Simulation summary

When cubic Ca6SbO8 (Fm-3m, No. 225) is calculated with r2SCAN meta-GGA, the imaginary part of the interband dielectric function at 0.5 eV is 0.00, the imaginary part of the interband dielectric function at 0.75 eV is 0.00, the imaginary part of the interband dielectric function at 1 eV is 0.00, the imaginary part of the interband dielectric function at 1.25 eV is 0.00, the imaginary part of the interband dielectric function at 1.5 eV is 0.00 and the imaginary part of the interband dielectric function at 2 eV is 0.36.
When hexagonal BiSc4N3 (P63/mmc, No. 194) is calculated with r2SCAN meta-GGA, the imaginary part of the interband dielectric function at 0.5 eV is 42, the imaginary part of the interband dielectric function at 0.75 eV is 43, the imaginary part of the interband dielectric function at 1 eV is 34, the imaginary part of the interband dielectric function at 1.25 eV is 21, the imaginary part of the interband dielectric function at 1.5 eV is 14 and the imaginary part of the interband dielectric function at 2 eV is 5.5.
When orthorhombic Zr6Zn5Sn (Immm, No. 71) is calculated with r2SCAN meta-GGA, the imaginary part of the interband dielectric function at 3 eV is 15 and the imaginary part of the interband dielectric function at 5 eV is 8.7.
When Sr2AuSn3 (Fmmm) is calculated with r2SCAN meta-GGA, the imaginary part of the interband dielectric function at 0.5 eV is 25, the imaginary part of the interband dielectric function at 0.75 eV is 24, the imaginary part of the interband dielectric function at 1 eV is 19, the imaginary part of the interband dielectric function at 1.25 eV is 15, the imaginary part of the interband dielectric function at 1.5 eV is 15 and the imaginary part of the interband dielectric function at 2 eV is 24.